CsTa3O12Se2 (P-3m1), vacant oxygen site (Va_O), site 6i at 0.49 0.51 0.82; r²SCAN with HSE06 band edges (remark: further charges may be stable); transition level above valence band (+2/0) 2.58 eV; transition level below conduction band (+2/0) 1.57 eV
MgS (F-43m), interstitial Mg, in the growth that favours it most; r²SCAN with HSE06 band edges; formation energy with Fermi level at valence band top (charge +2) -4.27 eV
AgCs2F4 (Cmce); revPBE+D3; computed least direct gap 1.10 eV
potassium phosphate tribasic (Pnma); r²SCAN; static dielectric constant 6.3 [experiment: static permittivity 7.75 (298 K, at 2 MHz)]
WSrON2 (P1), vacant tungsten site (Va_W), site 1a at 0.64 0.62 0.11; HSE06; transition level above valence band (+2/+1) 1.39 eV; transition level below conduction band (+2/+1) 0.02 eV; transition level above valence band (+1/0) 1.41 eV; transition level below conduction band (+1/0) 0.00 eV
Sr2GaNbO6 (Fm-3m); r²SCAN; electron density of states mass 5.9 m_e; effective density of conduction states at 300 K 3.6e+20 per cm³; distance to the next conduction band 0.00 eV; hole mass 1.9 m_e; hole density of states mass 5.4 m_e; effective density of valence states at 300 K 3.1e+20 per cm³
Sc2WIr5B2 (P4/mbm); r²SCAN; electrons per atom (filled shells, Sc 3d) 1.8; band centre from the Fermi level (filled shells, Sc 3d) -3.34 eV; electrons per atom (filled shells, W 5d) 4.8; band centre from the Fermi level (filled shells, W 5d) -3.97 eV; electrons per atom (filled shells, Ir 5d) 7.9; band centre from the Fermi level (filled shells, Ir 5d) -3.94 eV
InAuV4C2 (P-6m2); r²SCAN; electrons per atom (filled shells, V 3d) 3.9; band centre from the Fermi level (filled shells, V 3d) -2.52 eV; electrons per atom (filled shells, Au 5d) 9.6; band centre from the Fermi level (filled shells, Au 5d) -4.98 eV; electrons per atom (filled shells, In 5s) 1.1; band centre from the Fermi level (filled shells, In 5s) -6.23 eV
hexagonal tungsten(VI) oxide (P6/mmm), copper-on-tungsten substitution (Cu_W), 11.1% Cu; PBEsol (remark: doubtful: the moment doesn't fit the electron count, so bands are partly filled on this k-mesh); net spin moment of the cell 3.888 μB; largest spin moment on one atom 0.964 μB
PdMgF6 (P-31c); HSE06; electronic permittivity 2.64; refractive index 1.63; birefringence 0.002; reflectance below the gap 0.057; electronic polarisability 7.94 Å³ per formula unit
TlMgO6I (P312); revTPSS; formation energy -0.99 eV per atom
Sn2Au3Sb2 (C2/m), (20-1)-oriented surface, terminated by Sn over AuSb; r²SCAN+rVV10; work function 4.48 eV